{"formula": "BONH2", "sg": "P21/c", "xc": "r²SCAN", "magnetic moment [μB/formula unit]": 0.00}
{"formula": "monoclinic Ca3SrO4", "sg": "C2/m", "xc": "r²SCAN+U", "magnetic moment [μB/formula unit]": 0.00}
{"formula": "tetragonal PbSnZnRh4Fe", "sg": "I-4m2", "xc": "BEEF-vdW", "remark": "another spin order may be lower", "magnetic moment [μB/formula unit]": 3.92}
{"formula": "tetragonal GaCo4Fe3", "sg": "P4/mmm", "xc": "HISS", "magnetic moment [μB/formula unit]": 15.56}
{"formula": "cubic GdNaK2Cl6", "sg": "Fm-3m", "xc": "r²SCAN+rVV10", "magnetic moment [μB/formula unit]": 7.0}
{"formula": "GdN", "sg": "Fm-3m", "xc": "PBE", "magnetic moment [μB/formula unit]": 7.0}
{"formula": "tetragonal PbRbIBr2", "sg": "P4/mbm", "xc": "r²SCAN+rVV10", "magnetic moment [μB/formula unit]": 0.00}
{"formula": "orthorhombic AuFeF4", "sg": "Pmna", "xc": "r²SCAN+U", "magnetic moment [μB/formula unit]": 0.00}
{"formula": "hexagonal FeNi", "sg": "P-6m2", "xc": "PBE", "magnetic moment [μB/formula unit]": 3.06}
{"formula": "VOI", "sg": "P2/c", "xc": "vdW-DF-C09", "magnetic moment [μB/formula unit]": 0.00}
{"formula": "rhombohedral GaAlTi2O6", "sg": "R3", "xc": "LAK", "remark": "another spin order may be lower", "magnetic moment [μB/formula unit]": 2.0}
{"formula": "tetragonal Ni2PtRh", "sg": "P4mm", "xc": "r²SCAN", "remark": "another spin order may be lower", "magnetic moment [μB/formula unit]": 2.89}